{"formula": "Au5 La5 Rh2", "sg": "C2/m, No. 12", "xc": "r2SCAN", "unscreened free-carrier plasma energy ħω_p [eV]": 2.94, "minimum unscreened plasma energy over polarizations [eV]": 2.41, "lowest plasmon energy [eV]": 11.54, "negative of the ratio of the real to the imaginary part of the permittivity at 633 nm": 0.05, "solar absorptance αs (opaque) [%]": 43, "visible light transmittance of a 10 nm film [%]": 29}
{"formula": "orthorhombic VO(SO4)", "xc": "HSE06", "phonon mean free path at which the normalized cumulative κL reaches 0.5 (BTE with HSE06, T = 300 K) [nm]": 12.7, "τ_4ph⁻¹/τ_tot⁻¹ for heat-carrying phonons at T = 300 K (HSE06, Boltzmann equation) [%]": 24.0}
{"formula": "Zr4AgZn3", "sg": "P4/mmm", "xc": "r2SCAN", "average Bader volume of Zr [Å3]": 16.9, "average Bader volume of Ag [Å3]": 22.9, "average Bader volume of Zn [Å3]": 20.1}
{"formula": "Cu2ZnSnS4", "sg": "I-4", "case": "holes", "xc": "r2SCAN+SOC", "remark": "The undoped crystal's own electrons and holes change the coefficient by 10 μV/K or more up to 10¹⁸ per cm³ at 600 K and up to 10¹⁹ at 900 K, and the second set's often at heavier doping and lower temperature too. Those values, of which some even have their sign reversed, hang on the gap, and on giving electrons and holes the same relaxation time. r2SCAN usually makes a gap too narrow. HSE06 gives these bands a gap of 1.32 eV", "Seebeck coefficient α for a doping density of 1e+18/cm³ at 600 K [μV K⁻¹]": 371, "Seebeck coefficient α for a doping density of 1e+19/cm³ at 600 K [μV K⁻¹]": 490, "Seebeck coefficient α for a doping density of 1e+20/cm³ at 600 K [μV K⁻¹]": 303, "Seebeck coefficient α for a doping density of 1e+21/cm³ at 600 K [μV K⁻¹]": 135}
{"formula": "SrZn2O3", "sg": "Immm", "case": "Li on Sr's site", "xc": "DD-RSH-CAM", "remark": "further charges may be stable", "(+/−) CTL above the VBM [eV]": 0.96, "(+/−) CTL below the CBM [eV]": 3.42}
{"formula": "Ca8 Mg2 Pt1", "sg": "C2/m, No. 12", "xc": "r2SCAN", "C44 [GPa]": 9.3, "C55 [GPa]": 11.1, "C66 [GPa]": 13.3, "C15 [GPa]": -2.8, "C25 [GPa]": 4.9, "C35 [GPa]": -3.7}
{"formula": "Cd2SeS", "sg": "P-4m2", "case": "Li on Cd's site, in the growth that favours it most", "xc": "r2SCAN+rVV10 with HSE06 band edges", "formation energy at the VBM for charge state +1 [eV]": 1.30, "formation energy at the VBM for charge state 0 [eV]": 1.26, "formation energy at the VBM for charge state -1 [eV]": 1.34}
{"formula": "C4H6AgN3O5", "sg": "Pnma, No. 62", "xc": "HSE06", "calculated band gap Eg [eV]": 4.21}
{"formula": "K1 S4 Sc1 Si1", "sg": "C2/m, No. 12", "xc": "HSEsol", "ε_inf": 4.23, "minimum optical phonon frequency at q = 0 [cm-1]": 38, "max. Gamma-point phonon frequency (incl. LO/TO splitting) [cm-1]": 599}
{"formula": "film of fcc Cu(100) on t-HfO2(001)", "xc": "r2SCAN+rVV10", "shortest interfacial contact distance [Å]": 1.98, "potential step due to the interface dipole [eV]": 0.29}
{"formula": "Cl4 H8 Hg1 N2", "sg": "Cmce, No. 64", "xc": "the Bethe-Salpeter equation (on r2SCAN's bands)", "BSE binding energy of the lowest singlet exciton [eV]": 0.880, "energy of the first bright exciton relative to the lowest singlet exciton [meV]": 795, "energy of the first non-dark singlet exciton relative to the lowest singlet [meV]": 795, "first bright exciton's total oscillator strength [per nm³]": 1.08, "f_osc (first bright exciton, optimal polarization) [per nm³]": 3.25, "exciton singlet–triplet splitting [meV]": 386.4}
{"formula": "Hf2AgAu", "sg": "Pmma", "xc": "r2SCAN", "ε2 at 0.5 eV excluding the intraband (Drude) term": 14, "ε2 at 0.75 eV excluding the intraband (Drude) term": 7.5, "ε2 at 1 eV excluding the intraband (Drude) term": 13, "ε2 at 1.25 eV excluding the intraband (Drude) term": 21, "ε2 at 1.5 eV excluding the intraband (Drude) term": 23, "ε2 at 2 eV excluding the intraband (Drude) term": 19}
{"formula": "beta-K2SO4-type Ba2SiO4", "case": "electron carriers", "xc": "r2SCAN+SOC", "Seebeck coefficient α for a doping density of 1e+18/cm³ at 900 K [μV K⁻¹]": -638, "Seebeck coefficient α for a doping density of 1e+19/cm³ at 900 K [μV K⁻¹]": -441, "Seebeck coefficient α for a doping density of 1e+20/cm³ at 900 K [μV K⁻¹]": -257, "Seebeck coefficient α for a doping density of 1e+21/cm³ at 900 K [μV K⁻¹]": -140}
{"formula": "F6 Ge1 Zn1", "sg": "R-3, No. 148", "xc": "r2SCAN", "C15 [GPa]": -8.4}
{"formula": "C4H10Hg2O6P2", "sg": "P21/c, No. 14", "xc": "r2SCAN+rVV10", "F_vib(50 K) [meV per atom]": 184, "F_vib(100 K) [meV per atom]": 182, "F_vib(200 K) [meV per atom]": 173, "F_vib(298 K) [meV per atom]": 161, "F_vib(600 K) [meV per atom]": 100, "F_vib(1000 K) [meV per atom]": -19}
{"formula": "Ag1 Co3 Cu3 (11-20) surface", "sg": "R3m, No. 160", "case": "6.4 Å thick film", "xc": "MS-PBEl", "remark": "doubtful: it includes the strain energy of another functional's geometry", "surface energy [J m-2]": 1.63}
{"formula": "Co4 Ir1 Ti5", "sg": "P4/mmm, No. 123", "xc": "r2SCAN", "net spin moment [μB/atom]": 0.00}
{"formula": "rutile TiO2", "sg": "P42/mnm, No. 136", "case": "Ga on the Ti site neighboring Mg on the Ti site", "xc": "HSE06", "remark": "sensitive to the host's soft mode; Ga_Ti–Mg_Ti(0) may not be converged", "association energy (neutral defects, positive if bound) [eV]": 0.13}
{"formula": "Ca1 Ge1 Te2", "sg": "P4/mmm, No. 123", "xc": "r2SCAN+rVV10 shifted to the HSE06 gap", "long-wavelength limit of the optical refractive index n∞": 4.60, "ε_inf": 21.2, "refractive index at 589 nm": 3.39, "birefringence in the long-wavelength limit": 0.364, "Δn at 589 nm": 0.450, "threshold energy for direct absorption of 1 per micrometer [eV]": 1.08}
{"formula": "BiIn2SbTe6", "sg": "Pm", "xc": "r2SCAN+D3(BJ)", "remark": "without LO-TO splitting", "maximum zone-center phonon frequency (no LO-TO splitting) [cm-1]": 163}
{"formula": "Cd1 Cl8 H2 Mn1", "sg": "C2/m, No. 12", "xc": "r2SCAN+U+rVV10 shifted to the HSE06 gap", "calculated E_onset − Eg [eV]": 0.29, "threshold energy for direct absorption of 10 per micrometer [eV]": 2.67, "direct optical absorption coefficient α at λ = 589 nm [per μm]": 0.76, "ideal solar cell efficiency for a 0.5 μm thick absorber with direct absorption only [%]": 17.8}
{"formula": "As2 Hg1 Sr2", "sg": "Cmc21, No. 36", "xc": "r2SCAN+rVV10 shifted to the HSE06 gap", "n (E ∥ a, λ = 589 nm)": 3.86, "RI at 589 nm (along b)": 3.59, "refractive index at 589 nm for light polarized along c": 3.65}
{"formula": "Cd1 Se5 Sn4", "case": "(001)-oriented film, ~15 Å thick ({100} of the parent cubic lattice), outermost Se replaced by Te", "xc": "r2SCAN", "D(E) averaged from about 0.2 eV below to about 0.2 eV above EF [states/eV per atom]": 0.271}
{"formula": "CoNi2Zn", "sg": "R-3m", "case": "(11-20) surface, 5.0 Å film", "xc": "PBEsol", "work function Φ [eV]": 4.55}